Within SevenNet-0 (machine-learned potential), CrIr in Pmma, no. 51 is found to have a volume of the conventional unit cell (Z = 2) of 53.06 Å³.

ScInAl2O6 in R3, no. 146 was studied in SevenNet-l3i5+D3(BJ) (machine-learned potential), where its volume of the conventional unit cell (hexagonal axes) equals 302.4 Å³ and its number of formula units Z equals 3.

Within r²SCAN+rVV10, Y6In2O in Fm-3m, no. 225 is found to have a volume of the conventional unit cell (Z = 4) of 900.0 Å³.

Within r2SCAN meta-GGA, Sr2Cu5Al5 in Cmmm, no. 65 is found to have a volume of the conventional unit cell (24 atoms) of 420.7 Å³.